First-principles data

According to DFT-HSE06, Al2 In1 Mn1 (I4/mmm, #139) (remark: doubtful) has a conventional cell volume (8 atoms) of 146.3 Å³. At the vdW-DF2 level, Nb1 Rh2 Zn1 (P4/mmm, #123) shows a unit-cell volume of 64.54 Å³ and a number of formula units Z of 1.